First-principles data

MgZnAu glass (atomic ratio Mg:Zn:Au = 70:27:3) by r²SCAN (remark: a learned potential made the glass) → states at Fermi level 0.35 per eV per atom, bare Sommerfeld coefficient 1.00 ×10⁻⁴ k_B/K per atom
WCuAl glass (atomic ratio W:Cu:Al = 59:29:12) by r²SCAN (remark: a learned potential made the glass; some cells are partly ordered) → states at Fermi level 0.54 per eV per atom, bare Sommerfeld coefficient 1.6 ×10⁻⁴ k_B/K per atom
Na2BiNi2O6 [C2/m] by r2SCAN+U → states at Fermi level 0.22 per eV per atom, unenhanced Sommerfeld coefficient 5.7 mJ/(mol K²), density 5.79 g/cm³, formation energy with spin-orbit coupling -1.281 eV/atom
B2 TmMg [Pm-3m] by r²SCAN → states at Fermi level 1.10 per eV per atom, unenhanced Sommerfeld coefficient 5.16 mJ/(mol K²), density 6.10 g/cm³
MoNiNb glass (atomic ratio Mo:Ni:Nb = 72:16:12) by r²SCAN (remark: a learned potential made the glass; some cells are partly ordered) → states at Fermi level 0.85 per eV per atom, bare Sommerfeld coefficient 2.4 ×10⁻⁴ k_B/K per atom
amorphous Ti50Cu29B21 by r²SCAN (remark: a learned potential made the glass) → states at Fermi level 0.79 per eV per atom, bare Sommerfeld coefficient 2.3 ×10⁻⁴ k_B/K per atom
amorphous Ti40Al35C25 by r²SCAN (remark: a learned potential made the glass) → states at Fermi level 0.50 per eV per atom, bare Sommerfeld coefficient 1.4 ×10⁻⁴ k_B/K per atom
WZrTiSi glass (atomic ratio W:Zr:Ti:Si = 61:13:9:17) by r²SCAN (remark: a learned potential made the glass) → states at Fermi level 0.64 per eV per atom, bare Sommerfeld coefficient 1.8 ×10⁻⁴ k_B/K per atom
TaZr glass (atomic ratio Ta:Zr = 53:47) by r²SCAN (remark: a learned potential made the glass; some cells are partly ordered) → states at Fermi level 1 per eV per atom, bare Sommerfeld coefficient 2.9 ×10⁻⁴ k_B/K per atom
amorphous Ta40W40Si10C10 by r²SCAN (remark: a learned potential made the glass) → states at Fermi level 0.56 per eV per atom, bare Sommerfeld coefficient 1.6 ×10⁻⁴ k_B/K per atom
TaSi glass (atomic ratio Ta:Si = 77:23) by r²SCAN (remark: a learned potential made the glass) → states at Fermi level 0.61 per eV per atom, bare Sommerfeld coefficient 1.7 ×10⁻⁴ k_B/K per atom
amorphous Ta40Ti36Si24 by r²SCAN (remark: a learned potential made the glass) → states at Fermi level 0.75 per eV per atom, bare Sommerfeld coefficient 2.2 ×10⁻⁴ k_B/K per atom
NiSi glass (atomic ratio Ni:Si = 61:39) by r²SCAN (remark: a learned potential made the glass) → states at Fermi level 0.35 per eV per atom, bare Sommerfeld coefficient 0.99 ×10⁻⁴ k_B/K per atom
WCu glass (atomic ratio W:Cu = 57:43) by r²SCAN (remark: a learned potential made the glass; the alloy has partly unmixed; some cells are partly ordered) → states at Fermi level 0.58 per eV per atom, bare Sommerfeld coefficient 1.7 ×10⁻⁴ k_B/K per atom
tungsten(V) oxide (W2O5) [Cmmm] by r2SCAN+U → states at Fermi level 0.12 per eV per atom, unenhanced Sommerfeld coefficient 1.89 mJ/(mol K²), density 7.94 g/cm³, states at Fermi level with spin-orbit coupling 0.12 per eV per atom
NiAlNbTa glass (atomic ratio Ni:Al:Nb:Ta = 61:25:9:5) by r²SCAN (remark: a learned potential made the glass; some cells are partly ordered) → states at Fermi level 0.62 per eV per atom, bare Sommerfeld coefficient 1.8 ×10⁻⁴ k_B/K per atom
TaZr glass (atomic ratio Ta:Zr = 63:37) by r²SCAN (remark: a learned potential made the glass; some cells are partly ordered) → states at Fermi level 0.99 per eV per atom, bare Sommerfeld coefficient 2.8 ×10⁻⁴ k_B/K per atom
Ca₆Al₃Ga glass by r²SCAN (remark: a learned potential made the glass) → states at Fermi level 0.61 per eV per atom, bare Sommerfeld coefficient 1.7 ×10⁻⁴ k_B/K per atom
Sm₂Cu₂In [P4/mbm] by r²SCAN → states at Fermi level 0.71 per eV per atom, unenhanced Sommerfeld coefficient 8.30 mJ/(mol K²), density 8.19 g/cm³
amorphous ZrTiN (atomic ratio Zr:Ti:N = 72:18:10) by r²SCAN (remark: a learned potential made the glass; some cells are partly ordered) → states at Fermi level 1 per eV per atom, bare Sommerfeld coefficient 2.9 ×10⁻⁴ k_B/K per atom
amorphous Ir39Ti33Zr28 by r²SCAN (remark: a learned potential made the glass) → states at Fermi level 0.83 per eV per atom, bare Sommerfeld coefficient 2.4 ×10⁻⁴ k_B/K per atom
WY glass (atomic ratio W:Y = 53:47) by r²SCAN (remark: a learned potential made the glass; the alloy has partly unmixed) → states at Fermi level 0.94 per eV per atom, bare Sommerfeld coefficient 2.6 ×10⁻⁴ k_B/K per atom
NbGe glass (atomic ratio Nb:Ge = 78:22) by r²SCAN (remark: a learned potential made the glass) → states at Fermi level 0.72 per eV per atom, bare Sommerfeld coefficient 2.0 ×10⁻⁴ k_B/K per atom
WNbSi glass (atomic ratio W:Nb:Si = 57:12:31) by r²SCAN (remark: a learned potential made the glass) → states at Fermi level 0.51 per eV per atom, bare Sommerfeld coefficient 1.4 ×10⁻⁴ k_B/K per atom
Ce₆PuO₁₂ [R-3] by r2SCAN+U → states at Fermi level 1.36 per eV per atom, unenhanced Sommerfeld coefficient 61.0 mJ/(mol K²), density 7.14 g/cm³, states at Fermi level with spin-orbit coupling 1.36 per eV per atom
WY glass (atomic ratio W:Y = 64:36) by r²SCAN (remark: a learned potential made the glass; the alloy has partly unmixed) → states at Fermi level 0.90 per eV per atom, bare Sommerfeld coefficient 2.5 ×10⁻⁴ k_B/K per atom
amorphous Ni₅TaB₄ by r²SCAN (remark: a learned potential made the glass) → states at Fermi level 0.45 per eV per atom, bare Sommerfeld coefficient 1.3 ×10⁻⁴ k_B/K per atom
amorphous Ti₃Si₂ by r²SCAN (remark: a learned potential made the glass) → states at Fermi level 0.73 per eV per atom, bare Sommerfeld coefficient 2.0 ×10⁻⁴ k_B/K per atom
amorphous Cu50Nb12.5Ni12.5Ti12.5Zr12.5 by r²SCAN (remark: a learned potential made the glass) → states at Fermi level 0.72 per eV per atom, bare Sommerfeld coefficient 2.0 ×10⁻⁴ k_B/K per atom
CuY glass (atomic ratio Cu:Y = 57:43) by r²SCAN (remark: a learned potential made the glass) → states at Fermi level 0.74 per eV per atom, bare Sommerfeld coefficient 2.0 ×10⁻⁴ k_B/K per atom
WMo glass (atomic ratio W:Mo = 55:45) by r²SCAN (remark: a learned potential made the glass; some cells are partly ordered) → states at Fermi level 0.75 per eV per atom, bare Sommerfeld coefficient 2.2 ×10⁻⁴ k_B/K per atom
ZrLaB glass (atomic ratio Zr:La:B = 67:14:19) by r²SCAN (remark: a learned potential made the glass) → states at Fermi level 0.94 per eV per atom, bare Sommerfeld coefficient 2.6 ×10⁻⁴ k_B/K per atom